triclinic Er2(C2O4)(HPO3)2·4H2O (P-1) / r²SCAN (remark: 4f levels left out) / gap slope with pressure: 10.7 meV/GPa / computed gap slope with log volume: -0.49 eV / computed least direct gap slope with log volume: 0.14 eV / hydrostatic bulk modulus: 45.5 GPa